DFT results

| compound | symmetry | functional | result |
|---|---|---|---|
| Y3AsOS2 | C2/m | r2SCAN | unit cell volume (Z = 4) 604.4 Å³; volume per atom 21.59 Å³ |
| triclinic FeRhO2(SO4) | No. 2 | r²SCAN+U+rVV10 | unit cell volume (Z = 8) 771.8 Å³ |
| tetragonal HfO2 | No. 137 | PET-OMat-S (machine-learned potential) | unit cell volume 67.49 Å³; number of atoms in the cell 6 |
| hexagonal CdTe | No. 181 | Stillinger-Weber (force field) | unit-cell volume 192.4 Å³; number of atoms in the cell 6 |